First-principles data

When orthorhombic AlGaO₃ [Pna2₁, No. 33] is calculated with r2SCAN (remark: signs depend on the cell's orientation), the electronic EO coefficient r23^el is -0.10 pm/V, the electronic EO coefficient r33^el is 0.24 pm/V, the electronic EO coefficient r42^el is -0.11 pm/V, the electronic EO coefficient r13^el is 0.03 pm/V and the electronic EO coefficient r51^el is 0.03 pm/V.
We ran r2SCAN with HSE06 band edges on Zr on Sc's site in SrSc2S4 [Pnma] (site 4c at 0.08 0.25 0.9, in the growth that favours it most) (remark: further charges may be stable) and found that its energy of formation for net charge +1 with the electron chemical potential at the VBM is -1.82 eV and its energy of formation for net charge -1 with the electron chemical potential at the VBM is 3.11 eV.
When rhombohedral Ba₄La₃Te₈Y [R3̄m, No. 166] is calculated with r2SCAN+rVV10, the electric field gradient V_zz at La is 1.04 ×10²¹ V/m², the η_Q(La) is 0.22, the magnitude of the La quadrupole coupling constant is 5.18 MHz, the highest zero-field quadrupole resonance frequency of the La nuclei is 1.10 MHz, the electric field gradient V_zz at Y is -0.14 ×10²¹ V/m² and the η_Q(Y) is 0.00.
We ran r2SCAN+rVV10 on a (001) slab of orthorhombic K₂Se₄Zn₃ [Ibam, No. 72] and found that its surface energy σ is 0.37 J/m2.
When the W-C pair (WIn–CO) in c-In₂O₃ is calculated with r2SCAN (remark: a level of C_O–W_In may be missing), the metastable transition level ε(3+/4+) measured from the VBM is 0.42 eV, the metastable transition level ε(2+/3+) measured from the VBM is 1.16 eV and the metastable transition level ε(1+/2+) measured from the VBM is 0.84 eV.
When 1L-TiNBr/1L-Bi₂Te₂S is calculated with HSE06 with r2SCAN's spin-orbit shift (remark: unreliable, as it has next to no gap), the calculated band gap of the top layer is 1.60 eV.
We ran r2SCAN+rVV10 on rhombohedral ordered Hg₀.₂Cd₀.₈Se [R3m, No. 160] and found that its phonon thermal conductivity κ_ph in the direction where it is highest, from the Boltzmann equation with r2SCAN at room temperature is 1.45 W/m·K.
When orthorhombic Ge₄Pd₄Tm₃ [Immm, No. 71] is calculated with r2SCAN, the resistivity–mean free path product along the worst axis is 27.2 ×10⁻¹⁶ Ω m².